Simulation summary

Q: What does r2SCAN meta-GGA give for Sr₂Si₅N₈ (Pmn2₁)?
A: The largest component of the Pockels tensor is 0.73 pm/V, the maximum n³r is 6.52 pm/V and the maximum n³r/ε with ε along the applied field is 0.53 pm/V.